Calculated properties

Q: What does DFT (r2SCAN) give for beta-MoGe2?
A: The incompressibility is 177 GPa.

Q: What does DFT (r2SCAN) give for DyCuOSe (P4/nmm)?
A: The incompressibility is 94 GPa.

Task: estimate the r2SCAN+U result for Ti8O13 (#148).
Answer: incompressibility 162 GPa

Task: estimate the DFT (r2SCAN) result for Y3Ni7B2 (#194).
Answer: incompressibility 147 GPa

Q: What does r2SCAN+rVV10 give for Ba3SiO (Pnma)?
A: The incompressibility is 43 GPa.

Task: estimate the DFT (r2SCAN) result for RbV3O6(SeO3)2 (#173).
Answer: incompressibility 41 GPa

Task: estimate the DFT (r2SCAN) result for NdCuSi (P63/mmc).
Answer: incompressibility 94 GPa

Task: estimate the DFT (r2SCAN) result for Sc2MgIr4In (P4/mmm).
Answer: incompressibility 181 GPa